Simulation summary

When BeMgZnTe3 (#156) is calculated with PBEsol, the unit cell volume (Z = 1) is 165.9 Å³.

We ran WC on L1₁-ordered PtCu and found that its cell volume (hexagonal axes, 6 atoms) is 81.39 Å³ and its volume per atom is 13.56 Å³.

We ran PBE on TaGa2 (#191) and found that its unit cell volume (3 atoms) is 49.15 Å³.

When Hg3SnS4 (#65) is calculated with PBEsol, the conventional cell volume (16 atoms) is 332.8 Å³.

When MgSiN2 (magnesium silicon nitride) (#156) is calculated with RPBE, the volume of the conventional unit cell (Z = 1) is 45.64 Å³.

When YRhPdIn (#216) is calculated with HSE06, the conventional cell volume is 298.0 Å³ and the number of atoms in the cell is 16.

When ZnCr2ZrSe6 (Pmma) is calculated with r2SCAN+rVV10, the unit cell volume is 1775 Å³ and the number of atoms in the cell is 80.

We ran r2SCAN on Mg4Al6O13 (#217) and found that its cell volume is 572.7 Å³ and its number of formula units Z is 2.

We ran r2SCAN on BaAg2GeS4 (#121) and found that its volume of the conventional unit cell is 378.5 Å³ and its number of atoms in the cell is 16.

We ran MACE-MPA-0 (machine-learned potential) on RhPtO4 (#47) and found that its unit cell volume is 133.7 Å³ and its number of atoms in the cell is 12.

We ran PBEsol on YScP2 (#123) and found that its cell volume (4 atoms) is 80.53 Å³.

We ran r2SCAN+rVV10 on Zr3NbFe8 (P-4m2) and found that its unit-cell volume (Z = 1) is 173.5 Å³ and its volume per atom is 14.46 Å³.

When SrCdGeS4 (#40) is calculated with r2SCAN+rVV10, the volume of the unit cell is 680.1 Å³ and the number of atoms in the cell is 28.

When AgIn (P-6m2) is calculated with RPBE, the conventional cell volume (2 atoms) is 44.83 Å³.

We ran r2SCAN on Nb3TiC2Sn2 (#156) and found that its unit cell volume (Z = 1) is 125.4 Å³.

We ran LDA on MgSnO2 (#107) and found that its cell volume V (Z = 2) is 131.9 Å³.

We ran SevenNet-l3i5 (machine-learned potential) on In (R-3m) (remark: doubtful: it relaxed to a cell whose proportions differ from the given one's by over 8%) and found that its cell volume (hexagonal axes, 3 atoms) is 82.97 Å³ and its volume per atom is 27.66 Å³.

We ran r2SCAN on Sn4CdSeTe4 (#160) and found that its cell volume (hexagonal axes) is 923.8 Å³ and its number of formula units Z is 3.

We ran PBE on ordered In0.25Ga0.75N (#8) and found that its unit cell volume (16 atoms) is 204.8 Å³.

When Pd3AuNb2Te12 (#6) is calculated with r2SCAN+rVV10, the unit cell volume (18 atoms) is 465.8 Å³.

We ran GFN1-xTB (tight binding) on TiIn3N4 (#221) and found that its volume of the unit cell is 96.13 Å³ and its number of atoms in the cell is 8.

When L10 silver antimony ditelluride is calculated with SevenNet-l3i5 (machine-learned potential), the cell volume (4 atoms) is 115.0 Å³ and the volume per atom is 28.75 Å³.

When IrCu (#123) is calculated with PET-OMAD-S (machine-learned potential), the conventional cell volume (2 atoms) is 25.71 Å³.

When Ca2ZnSi3N6 (#1) is calculated with PBE, the volume of the unit cell (12 atoms) is 142.6 Å³.